Calculated properties

| crystal | symmetry | method | B/G | compressional wave velocity [km s⁻¹] | transverse sound velocity [km s⁻¹] | average acoustic velocity [km s⁻¹] | ΘD [K] | minimal lattice thermal conductivity (k_min) [W/m·K] |
|---|---|---|---|---|---|---|---|---|
| CaCu4Ge | F-43m | r2SCAN | 2.53 | 4.73 | 2.41 | 2.70 | 328 | 0.89 |
| monoclinic Zn2(O2)F4 | C2/m, no. 12 | r2SCAN+rVV10 | 2.19 | 3.71 | 1.98 | 2.21 | 283 | 0.79 |
| Sr2FeN2 | C2/m | r2SCAN | 1.91 | 4.66 | 2.59 | 2.88 | 326 | 0.79 |
| hexagonal MnV3S8 | P63mc, no. 186 | r2SCAN | 1.57 | 5.54 | 3.25 | 3.61 | 408 | 0.97 |